First-principles data

With PBEsol, with the gap widened to HSE06's, we obtain for Cu2InAlS4 (I-4, No. 82) a high-frequency dielectric constant with the band gap corrected to the HSE06 value of 6.5 and a total (electronic + ionic) dielectric constant with the gap shifted to that of HSE06 of 8.9.
Calculations on yttrium oxyselenide (P-3m1, No. 164) with PBEsol, with the gap widened to HSE06's yield a high-frequency dielectric constant with the band gap corrected to the HSE06 value of 5.0 and a total (electronic + ionic) dielectric constant with the gap shifted to that of HSE06 of 14.2.